Simulation summary

formula, space group, system, functional, remark, result
LBO (lithium triborate), -, p-type conduction, r²SCAN+SOC, "The holes are so heavy that they may hop rather than move in bands, which the calculation assumes", Seebeck coefficient at 600 K (doping 1e+18 per cm³) 770 μV/K; Seebeck coefficient at 600 K (doping 1e+19 per cm³) 572 μV/K; Seebeck coefficient at 600 K (doping 1e+20 per cm³) 374 μV/K; Seebeck coefficient at 600 K (doping 1e+21 per cm³) 179 μV/K
HfV4O6, "C2/m, #12", -, r²SCAN+U, -, largest atomic moment 2.19 μB; magnetisation 0.00 T; lead of parallel spins over the best other order -257 meV per magnetic atom